Calculated properties

Calculations on cubic V₂MoRu [Fm3̄m, #225] with PBEsol+DMFT yield a calculated band gap of 0.00 eV.

With rev-vdW-DF2, we obtain for rhombohedral Re₄S₄Te₃Se [R3m, #160] (+1% isotropic strain within the (0001) plane) a calculated band gap of 0.00 eV.

Calculations on LiBaLuS3 [Cmcm] with DFT (r2SCAN) yield a calculated band gap of 2.16 eV.

Calculations on tetragonal KRbBr₂F₂ [I4mm, #107] with hybrid DFT (HSE06) yield a calculated band gap of 3.39 eV.